Formula; Symmetry; Functional; Result
C4 Nb3 Ta3; Amm2; HSE06; "conventional cell volume 238.2 Å³; number of formula units Z 2"
Bi1 Mn1 O3; Pc; r2SCAN+U+rVV10; "cell volume 124.6 Å³; number of formula units Z 2"